DFT results

At the r2SCAN level, elpasolite ScNaCs₂Cl₆ shows a volume of the conventional unit cell of 1162 Å³ and a number of formula units Z of 4.
According to RPBE+D3, PbSnPBi in R3m has a volume of the conventional unit cell (hexagonal axes, Z = 3) of 465.7 Å³.
At the EAM (force field) level, Ni₄Pd₄CoFe₃ in Pmm2, no. 25 shows a volume of the conventional unit cell of 151.6 Å³, a number of formula units Z of 1 and a volume per atom of 12.63 Å³.
At the r2SCAN+rVV10 level, W₄S₃Se₅ in P3m1, no. 156 shows a volume of the conventional unit cell (12 atoms) of 236.9 Å³.
According to PBEsol, Zn₂MgSe₂Te in Cm, no. 8 has a volume of the conventional unit cell of 306.2 Å³ and a number of atoms in the cell of 12.
At the r2SCAN+U level, double perovskite TiNiLa₂O₆ shows a volume of the conventional unit cell of 243.6 Å³, a number of formula units Z of 2 and a volume per atom of 12.18 Å³.
According to r2SCAN, Hf₂GeN in P6₃/mmc, no. 194 has a volume of the conventional unit cell (8 atoms) of 121.4 Å³.
According to PBEsol, SnGaNb₆ in Pm3̄, no. 200 has a volume of the conventional unit cell of 139.7 Å³, a number of formula units Z of 1 and a volume per atom of 17.46 Å³.
According to r2SCAN+rVV10, CaBaI₄ in C2/m, no. 12 has a volume of the conventional unit cell of 549.1 Å³ and a number of atoms in the cell of 12.
According to PET-OMat-S (machine-learned potential), FeMn₂Ge₃ in Cmmm, no. 65 has a volume of the conventional unit cell of 178.4 Å³ and a number of formula units Z of 2.
At the PBEsol level, SnMgPb₃Te₅ in R3m, no. 160 shows a volume of the conventional unit cell (hexagonal axes) of 943.2 Å³ and a number of atoms in the cell of 30.
At the HSE06 level, LiBe(SO4)F in P21/m shows a volume of the conventional unit cell (16 atoms) of 169.9 Å³.
According to PBEsol, KTaO3 in Pm-3m has a volume of the conventional unit cell of 63.53 Å³ and a number of formula units Z of 1.
According to PBEsol, In₈As₇Sb in I4̄2m, no. 121 has a volume of the conventional unit cell of 928.1 Å³ and a number of atoms in the cell of 32.
At the PBEsol level, Rh2TlAs2 in I4/mmm shows a volume of the conventional unit cell (10 atoms) of 203.9 Å³ and a volume per atom of 20.39 Å³.
At the MACE-MPA-0 (machine-learned potential) level, NiW3B4 in Cm shows a volume of the conventional unit cell of 158.3 Å³ and a number of atoms in the cell of 16.
According to LAK, Be2Ta in P6/mmm has a volume of the conventional unit cell of 34.82 Å³, a number of formula units Z of 1 and a volume per atom of 11.61 Å³.
At the r2SCAN+rVV10 level, chalcopyrite ZnSnN2 in I-42d shows a volume of the conventional unit cell (16 atoms) of 214.2 Å³ and a volume per atom of 13.39 Å³.
At the r2SCAN level, Rh₃MnAs₄ in Pm, no. 6 shows a volume of the conventional unit cell of 125.5 Å³ and a number of formula units Z of 1.
According to PBEsol, Co₂CaGe₂ in I4/mmm, no. 139 has a volume of the conventional unit cell of 156.6 Å³ and a number of formula units Z of 2.
According to MACE-MPA-0 (machine-learned potential), chalcopyrite CuBSe2 in I-42d has a volume of the conventional unit cell (16 atoms) of 282.0 Å³.
According to rev-vdW-DF2, Sc₄As₃Se in Cmmm, no. 65 has a volume of the conventional unit cell (Z = 2) of 324.2 Å³ and a volume per atom of 20.26 Å³.
According to HSE06, In₂SnAu in Pm, no. 6 (remark: doubtful: it relaxed to a cell whose proportions differ from the given one's by over 8%) has a volume of the conventional unit cell (4 atoms) of 100.1 Å³.
At the PBEsol level, ZrHfSn₂O₆ in P4mm, no. 99 shows a volume of the conventional unit cell (10 atoms) of 140.5 Å³.